Computed values

r²SCAN predicts that IrPdPt2 in No. 123 has a states at the Fermi level per eV per atom of its element (Ir 5d) of 1.98, a states at the Fermi level per eV per atom of its element (Pd 4d) of 1.08 and a states at the Fermi level per eV per atom of its element (Pt 5d) of 1.25. r²SCAN gives CuAsO3 in No. 148 a states at the Fermi level per eV per atom of its element (Cu 3d) of 0.38, a states at the Fermi level per eV per atom of its element (As 4s) of 0.001, a states at the Fermi level per eV per atom of its element (As 4p) of 0.001 and a states at the Fermi level per eV per atom of its element (O 2p) of 0.017. r²SCAN predicts that CeMg in P4/mmm has a states at the Fermi level per eV per atom of its element (Ce 5d) of 1.00 and a states at the Fermi level per eV per atom of its element (Ce 4f) of 0.72. r²SCAN predicts that SrAu4 in No. 139 has a states at the Fermi level per eV per atom of its element (Sr 4d) of 0.33 and a states at the Fermi level per eV per atom of its element (Au 5d) of 0.070. r²SCAN predicts that SrInGe in No. 194 has a states at the Fermi level per eV per atom of its element (Sr 4d) of 0.31, a states at the Fermi level per eV per atom of its element (In 5s) of 0.060, a states at the Fermi level per eV per atom of its element (In 5p) of 0.21, a states at the Fermi level per eV per atom of its element (Ge 4s) of 0.013 and a states at the Fermi level per eV per atom of its element (Ge 4p) of 0.15. r²SCAN predicts that Ca4MgCu in No. 216 has a states at the Fermi level per eV per atom of its element (Ca 3d) of 0.78 and a states at the Fermi level per eV per atom of its element (Cu 3d) of 0.047. r²SCAN predicts that La4AgSnO in No. 63 has a states at the Fermi level per eV per atom of its element (La 5d) of 0.65, a states at the Fermi level per eV per atom of its element (La 4f) of 0.065, a states at the Fermi level per eV per atom of its element (Ag 4d) of 0.036, a states at the Fermi level per eV per atom of its element (Sn 5s) of 0.006, a states at the Fermi level per eV per atom of its element (Sn 5p) of 0.10 and a states at the Fermi level per eV per atom of its element (O 2p) of 0.020. r²SCAN predicts that Sr2NiGe3 in No. 69 has a states at the Fermi level per eV per atom of its element (Sr 4d) of 0.32, a states at the Fermi level per eV per atom of its element (Ni 3d) of 0.69, a states at the Fermi level per eV per atom of its element (Ge 4s) of 0.011 and a states at the Fermi level per eV per atom of its element (Ge 4p) of 0.35.